Na2TeO3 (space group P2_1/c, monoclinic) by r2SCAN+rVV10 → larger of the average electron and hole effective masses 1.19 mₑ, heavier-to-lighter carrier mean effective mass ratio 1.02
Sr5Mg6Hg4P10 (space group C2/m, monoclinic) by DFT-r2SCAN → larger of the average electron and hole effective masses 0.39 mₑ
BaSn2O3 (space group R-3m, rhombohedral) by DFT-r2SCAN → larger of the average electron and hole effective masses 0.42 mₑ
Sr2PbSe3 (space group P4/mmm, tetragonal) by r2SCAN+rVV10 → larger of the average electron and hole effective masses 0.21 mₑ
CaCd2P2 (space group P-3m1, trigonal) by DFT-r2SCAN → larger of the average electron and hole effective masses 0.48 mₑ
NaTaS3 (space group Pnma) by DFT-r2SCAN → larger of the average electron and hole effective masses 0.47 mₑ
NaCuHfSe2S (space group Cmcm, orthorhombic) by DFT-r2SCAN → larger of the average electron and hole effective masses 0.54 mₑ